Ba3CuTe2O9 (space group No. 164) by r2SCAN => minimum tellurium–oxygen bond distance d_min 1.94 Å, minimum copper–oxygen bond distance d_min 2.17 Å, minimum barium–oxygen bond distance d_min 2.92 Å
Mg2ZnO3 (space group P-3m1), at 600 K by r2SCAN => 50% thermal conductivity accumulation frequency at 100 nm grain size 210 1/cm, 90% thermal conductivity accumulation frequency at 100 nm grain size 424 1/cm